Simulation summary

[r2SCAN meta-GGA] Pt4PdMgAs [#123]: mean imaginary part of the interband dielectric function from 800 to 2500 nm = 37
[r2SCAN meta-GGA] WHoB4 [#55], evaluated at temperature T = 600 K: wavenumber below which modes carry 50% of the heat in a polycrystal with 100 nm grains = 103 1/cm, wavenumber below which modes carry 90% of the heat in a polycrystal with 100 nm grains = 412 1/cm
[r2SCAN meta-GGA] SrTi2O5 [C2] (remark: signs depend on the cell's orientation): r22^ion = 14.2 pm/V, r43^ion = 11.4 pm/V, r32^ion = 3.44 pm/V, r12^ion = 3.11 pm/V, r63^ion = 3.36 pm/V, r61^ion = 1.56 pm/V
[r2SCAN meta-GGA] YPtAgAu [F-43m]: ħω_p = 5.90 eV, √⟨v_F²⟩ = 8.86 ×10⁵ m/s, λ × ρ_0 = 12.7 ×10⁻¹⁶ Ω m²
[r2SCAN meta-GGA] CdNaKO2 [#12], cell parameters taken from RbNaCdO2: lowest ω_opt(Γ) (< 0 if imaginary) = 48.39 1/cm
[SOGGA] TiRuO3 [P21/m] (remark: doubtful): effective mass of electrons = 1.17 m0
[r2SCAN + SOC] AlCrY2C [#123]: orbital contribution to the Cr magnetic moment with spins oriented along the a axis = -0.021 Bohr magnetons
[r2SCAN meta-GGA] Ti3HfN4 [#221], Va(N)^0, Wyck. 1b, frac. coords. 0.5 0.5 0.5, N-rich environment: unrelaxed defect formation energy = 3.10 eV, change in net magnetic moment = 0.0 Bohr magnetons
[r2SCAN+U and HSE06] MnTa3P6O24 [#1]: largest longitudinal piezoelectric stress constant = 0.44 C/m², magnitude of the hydrostatic piezoelectric coefficient d_h = 1.0 pC/N, maximum piezoelectric coupling k² for the thickness mode = 2.1 %, maximum clamped-film piezoelectric constant e_31,f = 0.96 C/m²
[DFT (PBEsol)] SnSi4O9 [C2], at 1.5 GPa: mean atomic volume = 11.0 A^3/atom
[r2SCAN meta-GGA] LaOSe [Cmce], at 600 K: κ-weighted median phonon group velocity for transport along the most conductive direction = 2.1 km/s, median phonon lifetime (heat-carrying modes, κ_max direction) = 1.1 ps
[r2SCAN meta-GGA] CdPu4O12 [C2/m]: hull distance = 101 meV atom⁻¹, cohesive energy per atom = 5.41 eV/atom, mass per unit volume = 7.59 g cm⁻³, formation energy per atom including spin-orbit coupling = -2.657 eV/atom